Task: estimate the PET-OMat-S (machine-learned potential) result for Al₄Ru₅Nb in P4/mmm, #123.
Answer: unit cell volume (10 atoms) 141.4 Å³

Q: What does HSE give for CuErO₂ in P6₃/mmc, #194?
A: The unit cell volume (Z = 4) is 238.6 Å³ and the volume per atom is 14.91 Å³.

Task: estimate the optB88-vdW result for AlSiSe in R3̄m, #166.
Answer: unit cell volume (hexagonal axes) 429.0 Å³ and number of formula units Z 6

Q: What does r²SCAN give for CsCl-type CaTl in Pm-3m?
A: The unit cell volume (2 atoms) is 57.24 Å³.

Task: estimate the GGA-PBE result for Cr₂Ta₄B in Fd3̄m, #227.
Answer: unit cell volume 1679 Å³, number of formula units Z 16 and volume per atom 14.99 Å³

Task: estimate the BEEF-vdW result for TiV2TaC4 in P2/m.
Answer: unit cell volume (8 atoms) 79.00 Å³

Q: What does LDA give for Sb₂Te₃ (diantimony tritelluride) in C2/m, #12?
A: The unit cell volume (Z = 2) is 309.3 Å³ and the volume per atom is 30.93 Å³.

Task: estimate the GGA-PBEsol result for thortveitite (scandium pyrosilicate) in C2/m, #12.
Answer: unit cell volume (Z = 2) 253.7 Å³

Q: What does LDA give for LiCd in Fd-3m?
A: The unit cell volume (16 atoms) is 271.4 Å³.

Task: estimate the GGA-PBEsol result for NbP (niobium monophosphide) in I4₁md, #109.
Answer: unit cell volume 124.3 Å³ and number of atoms in the cell 8

Task: estimate the PET-OMAD-S+D3(BJ) (machine-learned potential) result for ZnAg₂GeS₄ in Pc, #7.
Answer: unit cell volume (16 atoms) 323.5 Å³ and volume per atom 20.22 Å³

Task: estimate the r²SCAN result for SnZnRuLi in F4̄3m, #216.
Answer: unit cell volume 241.9 Å³ and number of formula units Z 4

Task: estimate the r2SCAN+rVV10 result for MgB₂C₂ in Cmce, #64.
Answer: unit cell volume (80 atoms) 756.8 Å³

Task: estimate the r²SCAN result for TaInN₂ in Pbca, #61.
Answer: unit cell volume 1124 Å³ and number of atoms in the cell 64

Task: estimate the GGA-PBEsol result for Co₃LaBa₂O₇ in Pmmm, #47.
Answer: unit cell volume 171.4 Å³, number of formula units Z 1 and volume per atom 13.19 Å³

Task: estimate the GGA-PBEsol result for PbSnSi₄Ge₆ in C2, #5.
Answer: unit cell volume (Z = 2) 571.3 Å³

Q: What does EAM (force field) give for Co₅Cu₃ in Pmm2, #25?
A: The unit cell volume (Z = 1) is 91.14 Å³.

Q: What does r²SCAN give for ZnRhNiSc in F4̄3m, #216?
A: The unit cell volume is 225.8 Å³ and the number of atoms in the cell is 16.

Q: What does r²SCAN give for Re₂LaSi₂ in Imma, #74?
A: The unit cell volume (Z = 4) is 370.8 Å³.

Task: estimate the N12 result for CuBaAs₂ in R3̄m, #166.
Answer: unit cell volume (hexagonal axes, Z = 3) 276.6 Å³ and volume per atom 23.05 Å³

Task: estimate the PET-OMAD-S (machine-learned potential) result for Sc₆SiS₅ in C2/m, #12.
Answer: unit cell volume 421.3 Å³ and number of formula units Z 2

Task: estimate the r²SCAN result for Hf₃GeO₈ in I4̄2m, #121.
Answer: unit cell volume 259.4 Å³, number of atoms in the cell 24 and volume per atom 10.81 Å³

Task: estimate the PET-MAD-S 1.6 (machine-learned potential) result for InAgRb₂Br₅Cl in I4mm, #107.
Answer: unit cell volume 643.6 Å³ and number of formula units Z 2

Task: estimate the r²SCAN result for Au₅KRb in R3̄m, #166.
Answer: unit cell volume (hexagonal axes) 1161 Å³ and number of atoms in the cell 42

Task: estimate the GGA-PBE result for YLiRb₂F₆ in Fm3̄m, #225.
Answer: unit cell volume 657.2 Å³ and number of formula units Z 4

Task: estimate the HSE result for BiFeO₃ (bismuth iron oxide) in Pna2₁, #33.
Answer: unit cell volume 273.4 Å³ and number of atoms in the cell 20

Q: What does GFN1-xTB (tight binding) give for Pb3GeTe4 in P4/mmm?
A: The unit cell volume is 225.9 Å³ and the number of atoms in the cell is 8.

Task: estimate the LDA result for θ-Ga₂Cu.
Answer: unit cell volume (Z = 1) 44.03 Å³ and volume per atom 14.68 Å³

Task: estimate the GGA-PBEsol result for Mn₂Sb (dimanganese antimonide) in P4/nmm, #129 (remark: not the ground state).
Answer: unit cell volume (Z = 2) 92.54 Å³ and volume per atom 15.42 Å³

Q: What does GGA-PBEsol give for MnRu in Amm2?
A: The unit cell volume is 47.85 Å³, the number of formula units Z is 2 and the volume per atom is 11.96 Å³.

Task: estimate the GGA-PBE result for WO₃ (tungstia) in R3̄c, #167.
Answer: unit cell volume (hexagonal axes) 337.1 Å³ and number of atoms in the cell 24

Task: estimate the GGA-PBEsol result for Al2PAs in P3m1.
Answer: unit cell volume 259.4 Å³ and number of atoms in the cell 12